At the PET-OMat-S+D3(BJ) (machine-learned potential) level, monoclinic Hf₃N₈Si₃ (space group C2) shows a cell volume of 324.4 Å³ and a number of atoms in the cell of 28.
At the PET-MAD-S 1.6 (machine-learned potential) level, Nb7Mo (space group I4/mmm) shows a cell volume (Z = 2) of 286.3 Å³.